First-principles data

| Crystal | Symmetry | Case | Theory | Remark | Formation energy [eV/atom] | lab value |
|---|---|---|---|---|---|---|
| Mg3O2(TeO3) | P-1 | NSP calculation | r2SCAN+U+rVV10 | - | -2.40 | - |
| Zr3Ni | P4/mmm | - | OFR2 | - | -0.20 | - |
| Y3Sc3AsS5 | Cm | - | DFT (LDA) | doubtful: it includes the strain energy of another functional's geometry | -2.18 | - |
| CoNi2Pt6 | Fmmm | - | DFT-r2SCAN | - | -0.14 | - |
| SrTiP2O8 | C2/c | - | mBEEF | doubtful: it includes the strain energy of another functional's geometry | -3.06 | - |
| AgYS2 | I41/amd | - | AM05 | doubtful: it includes the strain energy of another functional's geometry | -1.25 | - |
| Ru0.125Ta1.875O5 | C2/c | random-alloy phase | DFT-r2SCAN | - | -2.95 | - |
| Y2AlSn | P21/m | - | DFT-r2SCAN | - | -0.71 | - |
| SbAs3Te6 | P21/m | - | r2SCAN+rVV10 | - | -0.01 | - |
| NaCl-type CsF | - | - | r2SCANh | - | -2.87 | formation enthalpy -553.5 kJ/mol, or -2.868 eV/atom (cubic, 298 K) |
| WMoS4 | P-6m2 | - | rVV10 | - | -0.93 | - |
| ZnP2 | Pna21 | - | DFT-r2SCAN | - | -0.33 | ZnP2 (phase not stated): formation enthalpy -101.7 kJ/mol, or -0.3513 eV/atom (298 K, relative to white phosphorus) |
| AlB2-type LuB2 | P6/mmm | - | DFT-HSE06 | - | -0.70 | - |
| K4As3 | Cmcm | - | r2SCAN+rVV10 | - | -0.57 | - |
| Pb2STe | R3m | R3m order with 38% unlike pairs | DFT-r2SCAN | - | -0.57 | - |
| CsLiCdTeSe | C2221 | - | PET-OMat-S (machine-learned potential) | - | -0.99 | - |